First-principles data

Task: estimate the r²SCAN result for monoclinic Ca5Si2N6 (space group C2/m, No. 12).
Answer: electron Fröhlich coupling constant 3.22, electron polaron binding energy E_p 174 meV, Fröhlich electron-phonon coupling parameter for holes 3.55, polaron binding energy for holes 191 meV, hole polaron effective mass 3.6 m_e and average longitudinal optical (LO) phonon energy 51 meV

Task: estimate the r2SCAN with HSE06 band edges result for the SiGe (001)/V3Si interface.
Answer: electron Schottky barrier 0.67 eV and hole Schottky barrier 0.36 eV

Q: What does HSE12s give for CuPSe (space group Pnma)?
A: The N(E) within ~0.4 eV of E_F is 0.089 states/eV per atom.

Task: estimate the vdW-DF2 result for the (1 0 0) face of tetragonal Pb2Lu (space group I4/mmm, No. 139) (t_film = 7.7 Å) (remark: doubtful: it includes the strain energy of another functional's geometry).
Answer: surface energy per unit area 0.47 J/m2

Q: What does PBEsol give for tetragonal ordered Hf0.5Zr0.5Zn (space group P4/mmm, No. 123)?
A: The lowest optical phonon frequency at Γ (imaginary shown as negative) is 115.1 cm⁻¹.

Q: What does PBEsol+DMFT at 600 K with a fixed double counting give for rhombohedral IrFe7Nb8Sb8 (space group R3m, No. 160)?
A: The magnetic-ion contribution to the states at the poorer edge of the DMFT gap (0 if there is no gap or a wide band sets it) is 0.00 %.

Task: estimate the r²SCAN result for monoclinic IrRuV2 (space group P21/m, No. 11).
Answer: per-atom electron population of the occupied V(3d) states 3.8, DOS-weighted average of E − E_F over occupied V 3d states -2.35 eV, per-atom electron population of the occupied Ru(4d) states 7.3, DOS-weighted average of E − E_F over occupied Ru 4d states -3.01 eV, per-atom electron population of the occupied Ir(5d) states 7.9 and DOS-weighted average of E − E_F over occupied Ir 5d states -3.66 eV

Task: estimate the r²SCAN result for KLi4Pd3F12 (space group Im-3).
Answer: unscreened plasma energy of the conduction electrons 0.45 eV, lowest plasmon energy 0.35 eV, threshold photon energy ħω_ib for interband absorption 0.75 eV, transparency window width above the plasmon energy 0.41 eV, solar absorptance α_s (opaque) 93 % and daylight transmittance of a 10 nm film 97 %

Q: What does r²SCAN give for monoclinic SnRh2Ba2 (space group C2/c, No. 15)?
A: The Ba-5d N(E_F) per eV per Ba atom is 0.34, the Rh-4d N(E_F) per eV per Rh atom is 0.58, the Sn-5s N(E_F) per eV per Sn atom is 0.049 and the Sn-5p N(E_F) per eV per Sn atom is 0.65.

Q: What does r²SCAN give for the (1 -1 0) face of triclinic ordered Hf0.125Ti0.875O2 (space group P1, No. 1)?
A: The surface energy per unit area is 1.13 J/m2.

Q: What does r²SCAN give for hexagonal Sn2NiLa6 (space group P-62m, No. 189)?
A: The elastic constant C11 is 61.6 GPa, the elastic constant C12 is 26.5 GPa, the elastic constant C13 is 37.5 GPa, the elastic constant C33 is 72.2 GPa and the elastic constant C44 is 24.0 GPa.

Task: estimate the PBEsol result for monoclinic lutetium niobate (space group C2/m, No. 12).
Answer: lowest optical phonon frequency at Γ (imaginary shown as negative) 42.28 cm⁻¹, average electronic part of the relative permittivity 4.395 and static refractive index n(0) averaged over directions 2.096

Q: What does r²SCAN give for TbCu4In (space group F-43m)?
A: The bulk modulus B is 116 GPa.

Q: What does r2SCAN+rVV10 give for AgMg (110) bonded to N-ended Ta2N (−12−11)?
A: The work of separation W_sep is 2.02 J/m2, the W_ad (capped at 2γ_metal) is 2.02 J/m2, the wetting angle θ is 32 degrees and the interlayer distance at the interface is 1.59 angstrom.

Task: estimate the r2SCAN+U result for monoclinic FeRb2Cl2F2 (space group C2/m, No. 12).
Answer: N_v at 300 K 2.3e+21 cm⁻³, E(VB) − E(VB−1) in the spin channel of the valence-band maximum 1.78 eV and absolute VBM↑–VBM↓ separation 0.91 eV

Task: estimate the HSE06 result for hexagonal NbYN2 (space group P63/mmc, No. 194).
Answer: calculated E_g^dir 0.76 eV

Task: estimate the r2SCAN+rVV10 result for rhombohedral Ce3K3GeSe8 (space group R-3m, No. 166).
Answer: local magnetic moment on Ce 0.42 μB

Q: What does r²SCAN give for orthorhombic PtRh2Mg3 (space group Cmmm, No. 65)?
A: The bulk resistivity times mean free path along the axis where the product is largest is 11.2 ×10⁻¹⁶ Ω m².

Q: What does r2SCAN+rVV10 give for monoclinic ZnNaRbTe2 (space group C2/c, No. 15)?
A: The calculated E_g^dir is 2.36 eV and the calculated band gap with SOC is 2.16 eV.

Q: What does r²SCAN give for Ce 3d core-level photoemission in hexagonal Al2Pt3Ce (space group P6/mmm, No. 191) (reference: α-cerium, in space group 225)?
A: The initial-state core-level shift is -1.45 eV.

Task: estimate the r2SCAN shifted to the HSE06 gap result for orthorhombic CuLa3O2S3 (space group Pnma, No. 62).
Answer: a-axis refractive index at 589 nm 2.76, refractive index along the b axis at 589 nm 2.80 and index of refraction along c at a wavelength of 589 nm 2.79

Q: What does r2SCAN+rVV10 with HSE06 band edges give for a substitutional Cl impurity at the S site in orthorhombic Pt3Rb2S4 (space group Fmmm, No. 69) (at the allowed chemical potentials that minimize its formation energy)?
A: The charge-state +1 formation energy (E_F at the VB maximum) is 1.47 eV, the charge-state 0 formation energy (E_F at the VB maximum) is 2.68 eV, the charge-state -1 formation energy (E_F at the VB maximum) is 4.04 eV and the charge-state -2 formation energy (E_F at the VB maximum) is 6.49 eV.

Task: estimate the r2SCAN+U+rVV10 result for orthorhombic MoCuTeO6 (space group P21212, No. 18).
Answer: mean Bader atomic volume of copper 9.1 Å³, mean Bader atomic volume of molybdenum 10.1 Å³, mean Bader atomic volume of tellurium 15.6 Å³ and mean Bader atomic volume of oxygen 13.4 Å³

Task: estimate the PBEsol result for orthorhombic Al2Cu12MgLi (space group Imm2, No. 44).
Answer: volume 12.2 Å3/atom

Q: What does r2SCAN + spin-orbit coupling give for monoclinic Sn2Hg3Rb2S8 (space group P21/c, No. 14)?
A: The valence-band spin-splitting energy is 0.00 meV, the spin-splitting parameter α of the valence band is 0.00 eV Å, the conduction-band spin splitting is 0.00 meV and the conduction-band spin-splitting coefficient α is 0.00 eV Å.

Task: estimate the r²SCAN result for tetragonal RuSrAsF (space group P4/nmm, No. 129).
Answer: principal component of the electric field gradient at the fluorine site 0.68 ×10²¹ V/m² and asymmetry parameter of the electric field gradient at F 0.00

Q: What does r²SCAN give for orthorhombic Pd2NiTi3Ge3 (space group Amm2, No. 38) (ε_[100] = +1.5%, uniaxial)?
A: The lowest optical phonon frequency at Γ (imaginary shown as negative) is 84.46 cm⁻¹.

Q: What does HSE06 + spin-orbit coupling give for holes in tetragonal InPS4 (space group I-4, No. 82)?
A: The Seebeck coefficient at 300 K and a carrier concentration of 1e+18 cm⁻³ is 549 μV K⁻¹, the Seebeck coefficient at 300 K and a carrier concentration of 1e+19 cm⁻³ is 353 μV K⁻¹, the Seebeck coefficient at 300 K and a carrier concentration of 1e+20 cm⁻³ is 171 μV K⁻¹ and the Seebeck coefficient at 300 K and a carrier concentration of 1e+21 cm⁻³ is 66 μV K⁻¹.

Task: estimate the r²SCAN result for Li in an interstitial position in amorphous ZrSiO4 (site-averaged value, E_F = E_v, μ(Li) = E(bcc Li) per atom) (remark: the same calculation in HSE06 failed its lab check; a learned potential made the glass).
Answer: formation energy in charge state +1 -4.86 eV and formation energy in charge state 0 -0.97 eV

Q: What does r²SCAN give for V6Mn5Ge (space group Immm)?
A: The N(E_F) is 0.69 per eV per atom.

Q: What does r²SCAN give for tetragonal ZnBeGeTe4 (space group I-4, No. 82)?
A: The lowest optical phonon frequency at Γ (imaginary shown as negative) is 64.19 cm⁻¹.

Task: estimate the r2SCAN with HSE06 band edges result for S on O's site in Li4WO5 (space group P-1) (site 2i at 0.17 0.81 0.57) (remark: further charges may be stable).
Answer: FWHM at 300 K of the luminescence from electron capture by a centre of charge +1 0.67 eV